DFT results

Within PBE+D3(BJ), monoclinic WNb3S5Te3 in Cm is found to have a cell volume (24 atoms) of 500.8 Å³.